CsYMnTe3 (Cmcm) | r2SCAN+rVV10 | energy above the convex hull 0.0 meV per atom | cohesive energy 4.02 eV per atom | D_calc 5.05 g cm⁻³ | spin-orbit-corrected formation energy per atom -1.331 eV per atom
Cs2Gd4Cu4S9 (C2/m, no. 12) | r2SCAN | energy above the convex hull 6 meV per atom | cohesive energy 4.75 eV per atom | D_calc 5.45 g cm⁻³
Sr3Fe2O5Cl2 (I4/mmm, no. 139) | r2SCAN+U | energy above the convex hull 0.0 meV per atom | D_calc 4.67 g cm⁻³
Li4NiPdO6 (C2, no. 5) | r2SCAN+U | energy above the convex hull 4 meV per atom | D_calc 4.74 g cm⁻³
CsCuZn2Cl6 (C2/c) | r2SCAN+rVV10 | energy above the convex hull 57 meV per atom | cohesive energy 3.05 eV per atom | D_calc 3.08 g cm⁻³
KRuH2Cl8 (P-1, no. 2) | r2SCAN+rVV10 | energy above the convex hull 6 meV per atom | cohesive energy 2.87 eV per atom | D_calc 2.63 g cm⁻³
AgCuNpCl6 (P-31c) | r2SCAN+U+rVV10 | energy above the convex hull 16 meV per atom | D_calc 4.76 g cm⁻³ | spin-orbit-corrected formation energy per atom -1.456 eV per atom
RbNaCoO3 (C2/c, no. 15) | r2SCAN+U | energy above the convex hull 45 meV per atom | D_calc 4.24 g cm⁻³
Ba2PuPoO6 (C2/m, no. 12) | r2SCAN | energy above the convex hull 0.0 meV per atom | cohesive energy 5.30 eV per atom | D_calc 8.10 g cm⁻³ | spin-orbit-corrected formation energy per atom -2.595 eV per atom
Na5YbNbP4 (Cc, no. 9) | r2SCAN | energy above the convex hull 8 meV per atom | cohesive energy 3.27 eV per atom | D_calc 3.21 g cm⁻³ | spin-orbit-corrected formation energy per atom -0.783 eV per atom
K2BeO2 (P2_1/c, no. 14) | r2SCAN | energy above the convex hull 1 meV per atom | cohesive energy 4.24 eV per atom | D_calc 2.49 g cm⁻³
double perovskite Sr2TbRuO6 | r2SCAN (remark: 4f levels left out) | energy above the convex hull 0.0 meV per atom | D_calc 6.40 g cm⁻³ | M_tot (excl. 4f) 0.00 μB per formula unit
SrPtOsO6 (P312, no. 149) | r2SCAN | energy above the convex hull 25 meV per atom | cohesive energy 5.08 eV per atom | D_calc 7.47 g cm⁻³ | spin-orbit-corrected formation energy per atom -1.474 eV per atom
SrCrF5 (P212121) | r2SCAN+U | energy above the convex hull 0.0 meV per atom | D_calc 4.20 g cm⁻³
Ga2V4O9 (C2/c) | r2SCAN+U | energy above the convex hull 34 meV per atom | D_calc 5.38 g cm⁻³
C15H13N3O2 (P-1, no. 2) | r2SCAN+rVV10 | energy above the convex hull 199 meV per atom | cohesive energy 5.16 eV per atom | D_calc 1.46 g cm⁻³
SrBOF3 (P2_1/c, no. 14) | r2SCAN | energy above the convex hull 4 meV per atom | cohesive energy 5.79 eV per atom | D_calc 4.10 g cm⁻³
K2ZnSi2O6 (C222_1, no. 20) | r2SCAN | energy above the convex hull 0.0 meV per atom | cohesive energy 5.26 eV per atom | D_calc 3.13 g cm⁻³
KYCdTe3 (Cmcm) | r2SCAN+rVV10 | energy above the convex hull 23 meV per atom | cohesive energy 3.61 eV per atom | D_calc 5.11 g cm⁻³ | spin-orbit-corrected formation energy per atom -1.252 eV per atom
K2Cr2VS6 (C2/m, no. 12) | r2SCAN | energy above the convex hull 43 meV per atom | cohesive energy 4.04 eV per atom | D_calc 2.98 g cm⁻³
Li3ZrV2S6 (C2/m, no. 12) | r2SCAN | energy above the convex hull 0.0 meV per atom | cohesive energy 4.68 eV per atom | D_calc 3.35 g cm⁻³
KCuNpS3 (Cmcm, no. 63) | r2SCAN | energy above the convex hull 0.0 meV per atom | cohesive energy 4.54 eV per atom | D_calc 5.07 g cm⁻³ | spin-orbit-corrected formation energy per atom -1.539 eV per atom
Cs3Mn2Cl2F5 (I4/mmm, no. 139) | r2SCAN+U | energy above the convex hull 54 meV per atom | D_calc 4.35 g cm⁻³
Rb2PbGe2S6 (C2/c, no. 15) | r2SCAN+rVV10 | energy above the convex hull 0.0 meV per atom | cohesive energy 3.73 eV per atom | D_calc 3.86 g cm⁻³ | spin-orbit-corrected formation energy per atom -0.861 eV per atom